Computed values

Mg$_4$B$_6$O$_{12}$S [I$\bar{4}$3m], hole carriers by r2SCAN with spin–orbit coupling => Seebeck coefficient at 600 K (doping 1e+18 per cm³) 793 μV/K, Seebeck coefficient at 600 K (doping 1e+19 per cm³) 595 μV/K, Seebeck coefficient at 600 K (doping 1e+20 per cm³) 397 μV/K, Seebeck coefficient at 600 K (doping 1e+21 per cm³) 203 μV/K
AlInCaSe$_4$ [I$\bar{4}$] by OFR2 (remark: doubtful: it relaxed to a cell whose proportions differ from the given one's by over 8%) => volume 28 Å³ per atom